Computed values

AlSi3C3N in Pmm2, (1 0 0) surface by r2SCAN (remark: may be polar) => surface energy σ 3.14 J m-2
Ti2SSe2Te in P3m1 by r²SCAN+D3(BJ) => lowest zone-centre optic mode frequency (negative when imaginary) 28.63 cm-1
YScSe2O6F2 in Pm by HSE06 => calculated band-gap energy 5.26 eV
Ba2Pt4Cu5Au in Cmmm by r²SCAN+SOC => cell volume per atom 18.3 Å^3/atom
MgZr3Pd4 in I4/mmm by r2SCAN => plasma frequency 4.45 eV, rms band velocity at the Fermi level 4.22 ×10⁵ m/s, ρ0 × λ 11.1 ×10⁻¹⁶ Ω m², min. plasma freq. 3.95 eV, max. plasma freq. 4.69 eV, resistivity–mean free path product along the best axis 10.1 ×10⁻¹⁶ Ω m²
MoRh6In in P4/mmm by r2SCAN => plasma frequency 4.60 eV, rms band velocity at the Fermi level 4.22 ×10⁵ m/s, ρ0 × λ 10.6 ×10⁻¹⁶ Ω m², min. plasma freq. 3.62 eV, max. plasma freq. 5.02 eV, resistivity–mean free path product along the best axis 8.82 ×10⁻¹⁶ Ω m²
SrInF5 in C2/c by HSE06 => calculated minimum direct energy gap 7.40 eV, calculated band gap with SOC 7.34 eV
CoPdGe in Pnma by r2SCAN => mass density 9.85 g/cm³, formation energy with respect to competing phases 94 meV per atom, energy of cohesion 4.44 eV per atom, density of states at the Fermi energy 0.39 per eV per atom
NaIr4P12 in Im-3 by r2SCAN => average net Bader charge per Na atom 0.86 e, average net Bader charge per Ir atom -0.12 e, average net Bader charge per P atom -0.03 e
Sc4Ru3Ge in R-3m by r2SCAN => shear modulus G 54.4 GPa, modulus of elasticity 144 GPa, Poisson's ratio (μ) 0.33, mass density 6.89 g/cm³, inverse volume compressibility 139 GPa, elastic anisotropy (universal index) 0.30
Cs2MnCl2F2 in I4/mmm by r²SCAN+U+rVV10 => CBM effective mass 0.48 mₑ
BiO(IO3) in Pca2_1 by HSEsol => calculated band-gap energy 3.65 eV [experiment: optical gap 3.13 eV (orthorhombic, powder, indirect, Tauc plot, UV-vis diffuse reflectance)]
C10H8Br2Cl2CuN2 in P2_1/c by r²SCAN+rVV10 => Nv at 300 K 1.1e+21 cm^-3, energy separation to the next valence band of the same spin 0.00 eV, energy offset to the valence-band maximum of the other spin channel 0.71 eV
KAgLa2Br8 in P2/m by r²SCAN+rVV10 => ΔHf -1.84 eV per atom
Na3Fe5O9 in C2/c by r²SCAN+rVV10 => net magnetization 0.00 μB/atom
GdAuF6 in R-3 by PBEsol+U => net magnetization 0.87 μB/atom
C16H20MnN6O8 in P-1 by r²SCAN+rVV10 => calculated minimum direct energy gap 1.21 eV
Ba3Ni2O5 in Immm by r²SCAN+U => cell volume per atom 15.7 Å^3/atom
La2Ni4ZnSi3 in P-4m2 by r2SCAN => real part of the dielectric function at 633 nm -2.2, imaginary part of the dielectric function at 633 nm 18
Lu2Nb4Ga3C3 in Cmcm by r2SCAN => ΔHf -0.68 eV per atom
Mg2Si in Fm-3m, +2.4% uniaxial strain along [001], other dimensions held by HSE06 => calculated band-gap energy 0.51 eV [experiment: unstrained Mg2Si (Fm-3m): band gap 0.8 eV (approximate value)]
Am2Ti2O5S2 in I4/mmm by r2SCAN => average net Bader charge per Am atom 1.91 e, average net Bader charge per Ti atom 2.31 e, average net Bader charge per O atom -1.22 e, average net Bader charge per S atom -1.18 e
MgPd6Te2 in P-62m by r2SCAN => shear modulus G 20.1 GPa, modulus of elasticity 57.0 GPa, Poisson's ratio (μ) 0.42, mass density 9.82 g/cm³, inverse volume compressibility 115 GPa, elastic anisotropy (universal index) 1.9
Ag4ZnIn in C2/m by r2SCAN => lightness (L*) 86, a* value 6, color parameter b* 2, CIELAB chroma 7
Ga2O3 in P63/mmc by r2SCAN => average net Bader charge per Ga atom 1.99 e, average net Bader charge per O atom -1.33 e
MnPt12Ga3 in P4/mmm by r2SCAN => main component Vzz of the EFG tensor at Mn -0.09 ×10²¹ V/m², quadrupole asymmetry parameter for manganese 0.00, magnitude of the Mn quadrupole coupling constant 0.707 MHz, highest ν_NQR(Mn) 0.212 MHz
Hf2Rh3Sn in P-3m1 by r2SCAN => σ_abs/V for a small spherical nanoparticle in water at λ = 400–700 nm 11 μm²/μm³, σ_abs/V for a small spherical nanoparticle in water at λ = 700–1350 nm 8.1 μm²/μm³
K6HgSe4 in P6_3mc by r²SCAN+rVV10 => shear modulus G 9.0 GPa, modulus of elasticity 23.7 GPa, Poisson's ratio (μ) 0.31, mass density 3.45 g/cm³, inverse volume compressibility 20.1 GPa, elastic anisotropy (universal index) 0.41 [experiment: density 3.4 g/cm³ (hexagonal, directly measured density)]
V4CoIr3 in I4/mmm by r2SCAN => bulk modulus 249 GPa
huntite-type CeSc3(BO3)4, (11-23) surface, outermost layer O, subsurface 2 O, O and Ce and, on the other side, outermost layer O, subsurface 2 O and B by r²SCAN+U => surface energy averaged over both terminations 1.15 J m-2, half the trace of the mean surface stress tensor (tensile positive) 0.7 N/m
Ca4SbBr5 in C2/m by DD-RSH-CAM+SOC => calculated band-gap energy 3.09 eV
Mg4Sc4ZnAg in Cmmm by PBEsol (remark: doubtful: it relaxed to a cell whose proportions differ from the given one's by over 8%) => lowest zone-centre optic mode frequency (negative when imaginary) 51.86 cm-1